We ran r2SCAN on MnFe5Ni2 (Pmmm) and found that its conventional cell volume is 94.47 Å³ and its number of atoms in the cell is 8. We ran r2SCAN+D4 on CeHg3Se2F6 (P-3m1) and found that its unit cell volume is 265.6 Å³ and its number of formula units Z is 1. When Sr2AlNbO6 (Fm-3m) is calculated with PBEsol, the unit cell volume (40 atoms) is 468.9 Å³. We ran vdW-DF3-opt2 on CuAgBi (P63mc) and found that its unit cell volume is 126.0 Å³, its number of atoms in the cell is 6 and its volume per atom is 20.99 Å³. We ran r2SCAN on Ti3Mo2Si2C7 (R3m) and found that its volume of the unit cell (hexagonal axes, Z = 3) is 513.4 Å³ and its volume per atom is 12.22 Å³. We ran PBEsol on 4H-ZnSe and found that its unit cell volume (8 atoms) is 179.3 Å³ and its volume per atom is 22.41 Å³. When Y2GeTe4 (C2) is calculated with r2SCAN+rVV10, the unit cell volume is 2732 Å³ and the number of atoms in the cell is 84. We ran PBEsol on Rh5Pb (R32) and found that its unit-cell volume (hexagonal axes) is 267.8 Å³, its number of formula units Z is 3 and its volume per atom is 14.88 Å³. When Be3Cd3SeTe5 (P3m1) is calculated with MACE-MPA-0 (machine-learned potential), the unit cell volume (12 atoms) is 339.1 Å³ and the volume per atom is 28.26 Å³. We ran PBE on TaNbC2 (R-3m) and found that its unit-cell volume (hexagonal axes) is 134.8 Å³ and its number of atoms in the cell is 12. When Nb2O5 (Pbam) is calculated with MACE-MPA-0 (machine-learned potential), the cell volume (14 atoms) is 248.0 Å³. When ferroelectric LiNbO3 is calculated with r2SCAN, the volume of the unit cell (hexagonal axes, Z = 6) is 316.7 Å³ and the volume per atom is 10.56 Å³.